1. Zr₃Au₄Zn₄ intermetallic (Immm, No. 71): r²SCAN shortest Au–Zn bond length 2.57 Å, shortest Zr–Au bond length 2.99 Å, NN Zr–Zr separation 3.03 Å
2. Ca₄N₂S (Cmcm, No. 63): r²SCAN ν of the strongest IR band 257 cm-1, integrated molar absorption coefficient of the strongest IR band 1972 km/mol, total IR intensity 6143 km/mol, wavenumber of the highest-lying longitudinal polar phonon 538 cm-1
3. BaPtTaO₆ (barium platinum tantalum oxide) (P312, No. 149), (112̄2)-oriented surface, terminated by a half-occupied layer of O over O, a half-occupied layer of O and BaPtTa: r²SCAN vacuum work function 6.5 eV
4. Zr₆AgBi intermetallic (Fmmm, No. 69): r²SCAN Re(ε) at 633 nm 0.07, imaginary permittivity ε″ at 633 nm 22
5. ordered CuBS₀.₅Se₁.₅ (P1, No. 1): HSE06 calculated energy band gap 2.4 eV
6. ScFeGe (scandium iron germanide) (P4/nmm, No. 129): r²SCAN E_f -0.6 eV atom⁻¹
7. TbMgNi intermetallic (Cmcm, No. 63), (0 1 0)-oriented surface, no spin: r²SCAN surface energy 0.8 J/m²
8. CdHg2ZnTe4 (P-4m2), +1% biaxial strain in the (110) plane: GAM frequency of the lowest Γ-point optical mode (negative values denote imaginary frequencies) 15.25 cm-1
9. C₁₂H₁₂BN₈O₄PbRe (P1̄, No. 2): r2SCAN+rVV10 principal EFG component Vzz at the B site -0.153 ×10²¹ V/m², (Vxx − Vyy)/Vzz at the B site 0.58, magnitude of e²qQ/h at the B site 0.150 MHz, highest zero-field quadrupole resonance frequency of the B nuclei 0.079 MHz
10. Mn₂TeO₆ (Pbcm, No. 57): r2SCAN+U net spin moment with SOC 8.00 μB per formula unit
11. Ba₃La₂Ti₂Nb₂O₁₅ (P3̄m1, No. 164): r²SCAN valence-band separation Ev1 − Ev2 0.00 eV
12. LiFeAs2O7 (C2): r2SCAN+U d ln μ/d ln V of the magnetic moment μ 0.01, bulk modulus 110 GPa
13. P6/mmm TaB2(10-11) on Fm-3m CdF2(110): r2SCAN+rVV10 (remark: this method failed a lab check: work of separation) separation work 1.37 J/m²
14. monoclinic Sr₂Ru₃O₁₀(101̄) on a cubic Ge(100) substrate: r2SCAN+rVV10 (remark: this method failed a lab check: work of separation) separation work 2.32 J/m²
15. FeMo2S4 (C2/c), (20-1) surface, ending in half a plane of S over Mo, Mo, half a plane of S, half a plane of S, 2 S and 2 S, from the bulk band edges: r²SCAN surface EA 4.7 eV
16. Hf₂V₂N₃ (hafnium vanadium nitride) (Imm2, No. 44): HSE12 calculated energy band gap 0.0 eV
17. CsICl₂ (P6₃/mmc, No. 194), on the lattice of RbICl2: HSE06 calculated energy band gap 3.5 eV
18. K₂SrPa₂O₇ (potassium strontium protactinium oxide) (I4/mmm, No. 139): r²SCAN me* 15.00 mₑ
19. ZnAl₂O₄ spinel, conduction-band electrons: HSE06+SOC absolute Seebeck coefficient S(T = 300 K) at doping level N = 1e+18 cm⁻³ -367 uV/K, absolute Seebeck coefficient S(T = 300 K) at doping level N = 1e+19 cm⁻³ -180 uV/K, absolute Seebeck coefficient S(T = 300 K) at doping level N = 1e+20 cm⁻³ -52 uV/K
20. NiIrCu₂ intermetallic (C2/m, No. 12): r²SCAN unscreened intraband plasma energy 5.15 eV, lowest bare plasma energy over all polarisations 3.13 eV, ħω of the lowest plasmon 16.53 eV, −ε′/ε″ (633 nm) 0.48, solar absorptivity of the opaque material 30 %, visible light transmittance of a 10 nm film 19 %
21. Fe₂Pd₈Ag intermetallic (C2/m, No. 12): r²SCAN DOS(EF) 0.59 per eV per atom
22. NaCaLaF₆ (sodium calcium lanthanum fluoride) (P3, No. 143), -2% biaxial strain in the (0001) plane: HSE06 calculated lowest direct band-gap energy E_dir 9.828 eV
23. UIrGa₅ intermetallic (P4/mmm, No. 123): r²SCAN magnitude of the U spin magnetic moment with spin-orbit coupling 1.99 μB
24. BaSb₂F₁₂ (P1̄, No. 2), Si(Sb): r2SCAN+rVV10 with HSE06 band edges (remark: further charges may be stable) no-phonon line energy for electron trapping by the defect in charge state 0 3.08 eV, lattice relaxation energy for electron capture by the 0 charge state 2.24 eV, mean phonon energy Eph for capture of an electron by the 0 charge state 67 meV, lower bound on the electron–phonon coupling strength (Huang–Rhys S) for electron capture at defect charge 0 33.3, classical electron capture barrier for charge state 0 0.08 eV
25. Sc₂Al intermetallic (P6₃/mmc, No. 194): r²SCAN thermal expansion coefficient along the a axis at 300 K 9.1 ppm/°C, thermal expansion coefficient along the b axis at 300 K 9.1 ppm/°C, coefficient of thermal expansion (CTE) in the c direction at 300 K 13.7 ppm/°C
26. CePuAl₄ intermetallic (F4̄3m, No. 216): r²SCAN 5f orbital population per Pu atom (occupied states) 5.5, occupied Pu 5f band center relative to the Fermi level -0.88 eV, 3p orbital population per Al atom (occupied states) 2.0, occupied Al 3p band center relative to the Fermi level -2.97 eV
27. ZrPdSi (Pnma), electrons: r2SCAN+SOC (remark: The undoped crystal's own electrons and holes change the coefficient by 10 μV/K or more up to 10²⁰ per cm³ at 300 K, up to 10²¹ at 600 K and up to 10²¹ at 900 K, and the second set's often at heavier doping and lower temperature too. Those values hang on the overlap, and on giving electrons and holes the same relaxation time. HSE06 gives these bands no gap) absolute Seebeck coefficient S(T = 300 K) at doping level N = 1e+18 cm⁻³ -13 uV/K, absolute Seebeck coefficient S(T = 300 K) at doping level N = 1e+19 cm⁻³ -14 uV/K, absolute Seebeck coefficient S(T = 300 K) at doping level N = 1e+20 cm⁻³ -23 uV/K, absolute Seebeck coefficient S(T = 300 K) at doping level N = 1e+21 cm⁻³ -40 uV/K
28. ZnVSi₂O₆ (C2/c, No. 15): r2SCAN+U magnetic moment 0.0 Bohr magnetons per atom
29. ScMg₂Au₈ intermetallic (C2/m, No. 12): r²SCAN avg. Bader charge (Sc) 1.72 e, avg. Bader charge (Mg) 1.64 e, avg. Bader charge (Au) -0.62 e
30. Re₃Ge₇ (rhenium germanide) (Cmcm, No. 63): r²SCAN worst-axis ρ0λ 157 ×10⁻¹⁶ Ω m²
31. ZrRuCoGa intermetallic (F4̄3m, No. 216): HSE06 (remark: doubtful) calculated lowest direct band-gap energy E_dir 0.337 eV
32. C2H8Cl2CuN4 (C2/c): r2SCAN+rVV10 formation energy relative to the convex hull 278 meV atom⁻¹, cohesive energy 3.76 eV atom⁻¹, crystal density 1.99 g/cm³